Computed values

crystal	space group	functional	result	experiment
B3AsP2	Cc	r²SCAN	shear modulus G 161 GPa; E 361 GPa	-
HfSiAs	P4/nmm	r²SCAN+rVV10	shear modulus G 89 GPa; E 219 GPa	-
CaPt2Al2	P4/nmm	r²SCAN	shear modulus G 31.2 GPa; E 86.1 GPa; Poisson's ratio (μ) 0.38; crystal density 8.71 g/cm^3; modulus of hydrostatic compression 117 GPa; universal elastic anisotropy index 1.0	-
RuCa3NaO6	R-3c	r²SCAN	shear modulus G 62.9 GPa; E 159 GPa; Poisson's ratio (μ) 0.27; crystal density 4.15 g/cm^3; modulus of hydrostatic compression 113 GPa; universal elastic anisotropy index 0.22	-
MnPaH6	R-3m	r²SCAN	shear modulus G 70.5 GPa; E 179 GPa; Poisson's ratio (μ) 0.27; crystal density 8.65 g/cm^3; modulus of hydrostatic compression 123 GPa; universal elastic anisotropy index 1.4	-
La2CaSe3	P-3m1	r²SCAN+rVV10	shear modulus G 36.0 GPa; E 91.3 GPa; Poisson's ratio (μ) 0.27; crystal density 5.60 g/cm^3; modulus of hydrostatic compression 65.6 GPa; universal elastic anisotropy index 1.7	-
Ta5Ti2	I4/mmm	r²SCAN	shear modulus G 50.3 GPa; E 137 GPa; Poisson's ratio (μ) 0.36; crystal density 13.2 g/cm^3; modulus of hydrostatic compression 162 GPa; universal elastic anisotropy index 0.13	-
MnTa	I41/amd	r²SCAN	shear modulus G 84 GPa; E 212 GPa	-
Ru7MnSi8	R3	r²SCAN	shear modulus G 105 GPa; E 270 GPa	-
Gd3Cu4Ge4	Immm	r²SCAN	shear modulus G 69.4 GPa; E 170 GPa; Poisson's ratio (μ) 0.23; crystal density 8.60 g/cm^3; modulus of hydrostatic compression 103 GPa; universal elastic anisotropy index 0.13	density = 8.2 g/cm³ (Gd6Cu8Ge8 type)
hexagonal YPO4	P6222	r²SCAN	shear modulus G 62 GPa; E 157 GPa	-
Ir3Ta	P63/mmc	r²SCAN	shear modulus G 206 GPa; E 517 GPa; Poisson's ratio (μ) 0.25; crystal density 21.2 g/cm^3; modulus of hydrostatic compression 351 GPa; universal elastic anisotropy index 0.10	Ir3Ta (Pm-3m): density = 20.6 g/cm³ (approximate)
Sn4IrLi	I4/mcm	r²SCAN	shear modulus G 56 GPa; E 136 GPa	-
InCu2Se3	Cc	r²SCAN	shear modulus G 20.4 GPa; E 55.5 GPa; Poisson's ratio (μ) 0.36; crystal density 5.77 g/cm^3; modulus of hydrostatic compression 65.8 GPa; universal elastic anisotropy index 1.1	-
Ga4Ni6Ca	P-6m2	r²SCAN	shear modulus G 49.8 GPa; E 133 GPa; Poisson's ratio (μ) 0.34; crystal density 7.45 g/cm^3; modulus of hydrostatic compression 138 GPa; universal elastic anisotropy index 0.14	-
CaNi3	R-3m	r²SCAN	shear modulus G 53.9 GPa; E 140 GPa; Poisson's ratio (μ) 0.30; crystal density 6.33 g/cm^3; modulus of hydrostatic compression 116 GPa; universal elastic anisotropy index 0.25	-